Computed values

Pnna GeAsSe(001) on Pca21 ZrO2(100); r²SCAN+rVV10 with HSE06 band edges; valence band offset E_v(GeAsSe) − E_v(ZrO2): 1.71 eV; conduction band offset E_c(GeAsSe) − E_c(ZrO2): -1.51 eV